Simulation summary

CoHfIrZn (F-43m) by r²SCAN (remark: metallic, and in good metals electrons carry most of the heat) => B/G 2.81, longitudinal acoustic velocity 4.36 km s⁻¹, transverse acoustic velocity 2.14 km s⁻¹, Debye-averaged speed of sound 2.40 km s⁻¹, Debye temperature (ΘD) 292 K, κph,min 0.80 W/m-K